formula & symmetry & system & method & result \\
\hline
selenium monosulfide (SeS) & C2, monoclinic & holes & HSE06 + SOC & highest power factor normalised by the relaxation time at 300 K 12 ×10¹⁰ W/(m K² s); highest power factor normalised by the relaxation time at 600 K 32 ×10¹⁰ W/(m K² s); highest power factor normalised by the relaxation time at 900 K 48 ×10¹⁰ W/(m K² s) \\
C₃H₅NS₂ & P-1, triclinic & - & r2SCAN+rVV10 & mean force-constant self-term for C 702 N/m; mean force-constant self-term for H 228 N/m; mean force-constant self-term for N 790 N/m; mean force-constant self-term for S 243 N/m \\
ThSe3 & P21/m & - & HSE06 & high-frequency dielectric constant 6.21; index of refraction (n) 2.49; birefringence 0.389; normal-incidence reflectivity from ε∞ 0.183; electronic part of the polarisability (αel) 17.6 Å³ per formula unit \\
Hf₂CuSb₃ & P-4m2, tetragonal & - & PBEsol & frequency of the lowest Γ-point optical mode (negative values denote imaginary frequencies) 62.90 1/cm \\
Fe₂NdP₂ & I4/mmm, tetragonal & - & r2SCAN+DMFT at 600 K with a fixed double counting & relative resistivity variation (assumed scattering rate 1/τ → 0.1/τ) 79 % \\
Al₂Ge₄O₉ & R3, rhombohedral & - & G₀W₀@r2SCAN (with r2SCAN's spin-orbit coupling added) & calculated spin-orbit-corrected G0W0 minimum direct gap 5.66 eV; calculated offset of the smallest direct gap above the band gap in G0W0 with SOC 0.00 eV \\
CrSiSe3 & R-3 & - & PBE0 & maximum site-projected spin moment 3.251 Bohr magnetons \\
Co₃Ti₂Si & P6₃/mmc, hexagonal & - & HSE06 & near-Fermi-level density of states (DOS, window half-width ≈ 0.4 eV) 0.553 states/eV per atom; shear modulus (VRH average) 84.12 GPa; polycrystalline Young's modulus (Hill) 224.5 GPa; elastic stiffness c11 420.2 GPa; elastic stiffness c12 93.68 GPa; elastic stiffness c13 147.0 GPa \\
Be₂CdS₂Se & R3m, rhombohedral & - & CAM-B3LYP & calculated bandgap 4.94 eV \\
SnMg₂F₆ & P-31m, trigonal & - & HSE06 & calculated bandgap 5.60 eV \\
Zr₂MgAs₂ & P4/mbm, tetragonal & - & r²SCAN & NN Mg–As separation 2.79 Å; NN Zr–As separation 2.79 Å \\
Zn₃Pr₂Ge₆ & Cmcm, orthorhombic & - & r²SCAN & resistivity–mean free path product along the worst axis 82.0 ×10⁻¹⁶ Ω m² \\
Al₅CuIrSr & Imm2, orthorhombic & - & r²SCAN & unsigned quadrupole coupling constant (QCC) of Cu 5.72 MHz; position of the highest-frequency peak in the copper NQR spectrum 2.96 MHz \\
cubic AlAs(100) on top of orthorhombic In₄Se₃(010) & - & - & r2SCAN+rVV10 & W_sep 0.80 J/m^2; d_min (film–substrate) 2.38 Å; interface dipole 0.39 eV \\
Cd2HgZn2S5 & Cm & (010) surface, 6.0 Å film & HSE06 & surface ionization potential (IP) 6.43 eV \\
Mg₁₆Sc₃₂CO₁₅ & R-3m, rhombohedral & no spin & r²SCAN & mean atomic volume 17.3 Å³/atom \\